DFT results

Compound & Space group & System & Method & Remark & Magnetic moment [Bohr magnetons per atom] \\
\hline
Co2O3 & R-3c & - & r²SCAN+U+rVV10 & - & 0.00 \\
AlAuBa$_{2}$Ge$_{2}$ & Imm2, no. 44 & - & PBE & - & 0.00 \\
Bi2O3 & C2/m & - & r²SCAN+rVV10 & - & 0.00 \\
RhLaGe$_{2}$ & Cmcm, no. 63 & - & r2SCAN & - & 0.00 \\
H$_{2}$MnO$_{2}$ & - & atomically thin sheet, +1% biaxial strain in its plane & PBE+D2 & - & 1.00 \\
Sn$_{4}$IrTi & P4/nbm, no. 125 & - & PBEsol & the magnetic order is undecided & 0.09 \\
Zr5IrSb3 & P63/mcm & - & r2SCAN & - & 0.00 \\
MgNa$_{2}$Se$_{2}$ & Ibam, no. 72 & - & HSE06 & - & 0.00 \\
Sn$_{3}$Fe$_{12}$Sb & P$\bar{6}$m2, no. 187 & - & r2SCAN & - & 2.01 \\
MoNaN$_{2}$ & P6$_{3}$/mmc, no. 194 & - & PBE & - & 0.00 \\
GaZn$_{4}$La & P$\bar{6}$m2, no. 187 & - & PBEsol & - & 0.00 \\
B$_{3}$O$_{4}$F & Pca2$_{1}$, no. 29 & - & r2SCAN & - & 0.00 \\